| Compound | Space group | Method | Remark | Magnetization M [Bohr magnetons per atom] |
|---|---|---|---|---|
| Ru2OsRh2Ir3 | Cmmm | DFT-PBE | - | 0.00 |
| ErMgGa<sub>3</sub> | I-4m2 | DFT-r2SCAN | 4f moments left out | 0.00 |
| trirutile-type Li<sub>2</sub>MoF<sub>6</sub> | - | r2SCAN+U | the magnetic order is undecided | 0.22 |
| U<sub>2</sub>PS | R-3m | DFT-r2SCAN | - | 1.33 |
| Hg<sub>3</sub>Mn<sub>2</sub>Te<sub>2</sub>Cl<sub>6</sub> | P-3m1 | r2SCAN+rVV10 | - | 0.00 |
| CsAgCl<sub>2</sub> | Cmcm | DFT-HSE06 | - | 0.00 |
| Rb<sub>2</sub>SiO<sub>3</sub> | Cmcm | DFT-HSE06 | - | 0.00 |
| SrHf<sub>3</sub>Sn<sub>5</sub> | P6/mmm | DFT-r2SCAN | - | 0.00 |
| KMgAs | P4/nmm | DFT-HSE06 | - | 0.00 |
| SrAu<sub>2</sub>Al<sub>2</sub> | P4/nmm | DFT-r2SCAN | - | 0.00 |
| SrNiO<sub>2</sub> | Fd-3m | r2SCAN+U | - | 0.50 |
| LaMnN<sub>2</sub> | I-42d | DFT-PBE | - | 0.00 |
| AgIn<sub>2</sub>AsTe<sub>2</sub> | I-4m2 | r2SCAN+rVV10 | - | 0.00 |
| Th<sub>3</sub>Be<sub>2</sub>Ge<sub>2</sub>C | R-3m | DFT-r2SCAN | - | 0.00 |
| Pd<sub>5</sub>GaI<sub>2</sub> | I4/mmm | r2SCAN+rVV10 | - | 0.00 |
| FeCoPt<sub>2</sub> | Pmmm | BLYP | - | 1.37 |
| CsLi5Sb2 | R-3m | DFT-r2SCAN | - | 0.00 |
| ScZr | P-6m2 | DFT-PBE | - | 0.00 |
| GdBi<sub>3</sub>O<sub>6</sub> | C2/m | r2SCAN+rVV10 | - | 0.00 |
| KY<sub>2</sub>CuS<sub>4</sub> | Cmcm | r2SCAN+rVV10 | - | 0.00 |
| Li₂CuTaTe₄ | P222 | r2SCAN+rVV10 | - | 0.00 |
| NaGaBr<sub>2</sub>F<sub>2</sub> | Cmcm | DFT-r2SCAN | - | 0.00 |
| wurtzite BeSe | - | DFT-r2SCAN | - | 0.00 |
| Mo<sub>3</sub>NiB<sub>3</sub> | Cmcm | r2SCAN+rVV10 | - | 0.00 |
| Pd<sub>5</sub>PtCu<sub>2</sub> | P4/nmm | DFT-r2SCAN | - | 0.19 |
| IrSI | F-43m | DFT-r2SCAN | - | 0.00 |
| LiCuS | P6<sub>3</sub>/mmc | r2SCAN+rVV10 | - | 0.00 |
| Mn<sub>7</sub>CrO<sub>12</sub> | C2/c | r2SCAN+U | the magnetic order is undecided | 1.55 |
| Sc<sub>2</sub>V<sub>2</sub>O<sub>7</sub> | Fd-3m | r2SCAN+U | - | 0.18 |
| Cs<sub>2</sub>SeS | Imm2 | r2SCAN+rVV10 | - | 0.00 |
| CdCl<sub>2</sub>·2H<sub>2</sub>O | C2/m | r2SCAN+D4 | - | 0.00 |
| SrGeTeO6 | P312 | DFT-r2SCAN | - | 0.00 |